Computed values

PBEsol+D3(BJ) gives ordered MgGeP₀.₅Sb₁.₅ in C2 a formation energy of -0.02 eV/atom.

HSE gives ZrOsCoGa in F4̄3m (using the ZrFeCoGa cell parameters) a largest spin moment on one atom of 0.001 μB.